Simulation summary

| Compound | Space group | Case | Functional | Result |
|---|---|---|---|---|
| BiNbO3Cl2 | C2/m | - | HSE06+D3 | calculated minimum direct energy gap 3.13 eV; calculated density 5.39 g cm⁻³; decomposition energy (negative if stable) 139 meV per atom |
| ilmenite magnesium metastannate | - | - | PET-OMAD-S (machine-learned potential) | bulk modulus B0 148 GPa |
| YAgS2 (yttrium silver sulfide) | I41md | - | r²SCAN, of the electrons alone, at long wavelengths | refractive index (RI) 2.616; linear birefringence 0.128 |
| quadruple perovskite DyCu3Fe4O12 | - | - | r²SCAN linear response, Monte Carlo | Néel point calculated by the linear-response method 609 K |
| intermetallic Gd2MgCu2 | P4/mbm | - | r2SCAN meta-GGA | average volume per atom 22 Å³/atom |
| LaNi2Sb2 (lanthanum nickel antimonide) | P4/nmm | - | r²SCAN+rVV10 | calculated density 8.30 g cm⁻³; decomposition energy (negative if stable) -39 meV per atom; E_coh 4.68 eV per atom; D(EF) 0.43 per eV per atom |
| MoZrN2 (molybdenum zirconium nitride) | P4/nmm | - | r²SCAN+rVV10 | density of electronic states g(E) within roughly 0.2 eV on either side of the Fermi level 0.669 states/eV per atom |
| Zr2Ag | I4/mmm | +1.5% biaxial strain in the (001) plane, other dimensions held | DFT (PBEsol) | minimum optical phonon frequency ω_min at the Γ point (imaginary modes negative) 113.3 cm-1; ab-plane electron-phonon resistivity at room temperature 29.92 micro-ohm cm; c-axis electron-phonon resistivity at room temperature 22.31 micro-ohm cm; electron-phonon coupling strength λ 0.366; 300 K electron mean free path 6.708 nm |
| K2Au | Cmcm | - | r2SCAN meta-GGA | calculated density 3.01 g cm⁻³; decomposition energy (negative if stable) 79 meV per atom; E_coh 1.87 eV per atom; D(EF) 0.57 per eV per atom |
| Ac2CuSi2 (actinium copper silicide) | Cmcm | - | r2SCAN meta-GGA | max. atomic moment 0.13 Bohr magnetons; μ_0M_s 0.07 T; absolute spin polarisation at the Fermi level 36 % |
| BaMgSbBr | P-3m1 | - | r²SCAN+rVV10 | average volume per atom 35 Å³/atom |
| GaAlAs2 (gallium aluminum arsenide) | R-3m | - | r2SCAN meta-GGA | formation energy from the elements -0.1 eV per atom |
| LiCuGe | P4/nmm | - | r²SCAN+rVV10 | magnetization M 0.0 μB per atom |
| LaSc3As4 (lanthanum scandium arsenide) | Pm-3m | - | optB88-vdW | arithmetic mean of the Voigt and Reuss shear moduli 49.18 GPa; Hill-averaged Young's modulus 121.6 GPa; max. Γ phonon freq. (computed cell) 247.9 cm-1; ScAs–LaAs mixing energy (Fm-3m endmembers as reference) 151.7 meV per atom; isotropic Poisson ratio (VRH) 0.236; longitudinal wave velocity of the polycrystalline aggregate 5.295 km s⁻¹ |
| calcium plumbate | Pbam | - | HSE06 hybrid DFT | high-frequency dielectric constant 3.94; lowest Γ-point optical vibrational wavenumber 77 cm-1; maximum phonon frequency ω_max at Γ (with NAC) 601 cm-1 |
| BaCu2ThSe4 (barium copper thorium selenide) | Cm | - | DD-r²SCANH with spin-orbit coupling | calculated Eg 2.1 eV |